crystal, space group, theory, remark, result
VSnS4, P2/m, optB88-vdW, another spin order may be lower, total spin moment per formula unit 0.7 μB
RhSbTe2S, Pnma, vdW-DF3-opt2, -, magnetic moment 0.00 μB/formula unit
Al1 Be2 Cu1 Se4, I-4, r²SCAN, -, total magnetic moment per formula unit 0.00 μB
Na2 O6 Te1 Zr1, P21/c, r2SCAN+rVV10, -, magnetic moment per formula unit 0.00 μB
Ge6 Mn1 Ni4, I-42m, vdW-DF-cx, another spin order may be lower, net magnetic moment 3.97 μB per formula unit
ZrMo3Co3NiSi4, P1, r²SCAN, -, net moment per formula unit 0.00 μB
Al2 C3 Ca1 Si1, P63mc, r²SCAN, -, magnetic moment per formula unit 0.00 μB
Ga2 Pt2 Sn1, P-3m1, PBEsol, -, net magnetic moment 0.00 μB/formula unit
B2 C1 Ti1 V1, R3m, r²SCAN, -, total spin moment 0.00 μB/formula unit
LuIrIn, P-62m, r²SCAN, -, total spin moment per formula unit 0.00 μB
Hg4 Mg1 O5, P3m1, r2SCAN+rVV10, the magnetic order is undecided, net moment per formula unit 0.06 μB
antiperovskite Co3InN, -, PBEsol, -, magnetic moment per formula unit 2.60 μB